First-principles data

NaK₄F₆ in R3̄c, no. 167 was studied in HSE06 hybrid DFT, where its calculated band gap in one spin channel equals 9.06 eV.
Mn₃La₂CaO₉ in P3̄c1, no. 165 was studied in HSE06 hybrid DFT, where its calculated band gap in one spin channel equals 4.76 eV.
MgCr₇S₁₂O₄₈ in P1, no. 1 was studied in HSE06 hybrid DFT, where its calculated band gap in one spin channel equals 5.29 eV.
K3Zn2PtO6 in C2/m was studied in HSE06 hybrid DFT, where its calculated band gap in one spin channel equals 4.34 eV.
Within HSE06 hybrid DFT, AmMn₄LaCa₂O₁₂ in Pm, no. 6 is found to have a calculated band gap in one spin channel of 4.48 eV.
CoNiAsO₆ in P3̄1c, no. 163 was studied in HSE06 hybrid DFT, where its calculated band gap in one spin channel equals 3.41 eV.
Mn₂YCaO₆ in Pmc2₁, no. 26 was studied in HSE06 hybrid DFT, where its calculated band gap in one spin channel equals 4.72 eV.
Within HSE06 hybrid DFT, CaYB₂O₆ in R3̄, no. 148 is found to have a calculated band gap in one spin channel of 7.68 eV.
MnCs₃H₆ in Fm3̄m, no. 225 was studied in HSE06 hybrid DFT, where its calculated band gap in one spin channel equals 4.50 eV.
Ag3Ni2RhO6 in C2/m was studied in HSE06 hybrid DFT, where its calculated band gap in one spin channel equals 2.84 eV.
Am₃AsSe₂ in Immm, no. 71 was studied in HSE06 hybrid DFT, where its calculated band gap in one spin channel equals 1.72 eV.
KMnTe2 in I-4m2 was studied in HSE06 hybrid DFT, where its calculated band gap in one spin channel equals 2.72 eV.
Within HSE06 hybrid DFT, NiLaO₃ in Pnma, no. 62 is found to have a calculated band gap in one spin channel of 3.78 eV.
AgPbMnBr6 in P312 was studied in HSE06 hybrid DFT, where its calculated band gap in one spin channel equals 3.80 eV.
NpCs₂Se₄ in I4/mmm, no. 139 was studied in HSE06 hybrid DFT, where its calculated band gap in one spin channel equals 2.76 eV.
Within HSE06 hybrid DFT, ScTa₂P₆O₂₁ in P2₁/c, no. 14 is found to have a calculated band gap in one spin channel of 6.07 eV.